Computed values

Within r2SCAN+U, F<sub>6</sub>MoTl<sub>2</sub> (space group P-3m1) is found to have an energy above the ground-state hull of 0.0 meV/atom, a mass per unit volume of 6.84 g/cm^3 and a ΔH<sub>f</sub> (incl. SOC) of -2.415 eV per atom. Li<sub>4</sub>NbO<sub>5</sub>Rb (space group P-1) was studied in r2SCAN, where its energy above the ground-state hull equals 0.0 meV/atom, its cohesive energy equals 4.93 eV per atom and its mass per unit volume equals 3.89 g/cm^3. Within r2SCAN+U, F<sub>11</sub>OV<sub>4</sub> (space group P1) is found to have an energy above the ground-state hull of 2 meV/atom and a mass per unit volume of 3.56 g/cm^3. Within r2SCAN, ClEu<sub>2</sub>F<sub>3</sub> (space group P-4m2) is found to have an energy above the ground-state hull of 175 meV/atom, a cohesive energy of 5.01 eV per atom and a mass per unit volume of 5.71 g/cm^3.